{"compound": "orthorhombic RuCoPtNi", "space_group": "Pmmm, #47", "method": "rev-vdW-DF2", "remark": "another spin order may be lower", "magnetic moment [μB/formula unit]": 2.27}
{"compound": "rhombohedral CdIn4Sb4S", "space_group": "R3m, #160", "method": "r2SCAN+rVV10", "total spin moment [μB per formula unit]": 0.00}